Calculated properties

C2Ge7Si3 in P3m1; DFT (PBEsol); lowest optical phonon at the zone centre (negative if imaginary): 45.83 cm⁻¹
chalcopyrite AgTlSe2; r2SCAN meta-GGA; lowest optical phonon at the zone centre (negative if imaginary): 23.92 cm⁻¹
TaCr2 in Fd-3m, +2% uniaxial strain along [111], other dimensions held; r2SCAN meta-GGA; lowest optical phonon at the zone centre (negative if imaginary): 145.7 cm⁻¹
YPt2Pd in P4/mmm; DFT (PBEsol); lowest optical phonon at the zone centre (negative if imaginary): 118.3 cm⁻¹; resistivity from phonons at 300 K (in the basal plane): 12.87 μΩ cm; resistivity from phonons at 300 K (along c): 14.79 μΩ cm; electron-phonon coupling constant λ: 0.240; electrons' mean free path at 300 K: 11.87 nm
BaZn2SiSn in I4mm; SevenNet-0 (machine-learned potential); lowest optical phonon at the zone centre (negative if imaginary): 27.45 cm⁻¹
ScGaN2 in P3m1, at 3 GPa; DFT (PBEsol); lowest optical phonon at the zone centre (negative if imaginary): 146.2 cm⁻¹; mean electronic relative permittivity: 6.565; long-wavelength refractive index (mean over directions): 2.562; birefringence (extraordinary less ordinary index): -0.034
Zr2In in I4/mmm; HSE06 hybrid DFT; lowest optical phonon at the zone centre (negative if imaginary): 106.2 cm⁻¹
HgSnSe in Cmme, -1% biaxial strain in the (001) plane; rVV10; lowest optical phonon at the zone centre (negative if imaginary): -35.11 cm⁻¹